Simulation summary

When Ag2Zn2AlGaSe6 in P1, no. 1 is calculated with HSE06, the volume of the unit cell is 292.7 Å³ and the number of formula units Z is 1.
When WNbCu3Al3 in P4mm, no. 99 is calculated with PBEsol, the volume of the unit cell (8 atoms) is 112.8 Å³.